Tl₂NiCrF₆ (space group I4/mmm) | HSE06 | largest magnitude of the magnetisation integrated over one Cr-centred atomic sphere: 3.15 μB | largest magnitude of the magnetisation integrated over one Ni-centred atomic sphere: 1.75 μB